MgCuZn2O4 (I-42m) by MACE-MPA-0 (machine-learned potential) => lowest zone-centre optic mode frequency (negative when imaginary) 105.9 cm^-1
AgCdLaSb$_{2}$ (P3m1, trigonal), +4.5% shear strain between [11-20] and [1-100] by HSE06 => lowest zone-centre optic mode frequency (negative when imaginary) 44.90 cm^-1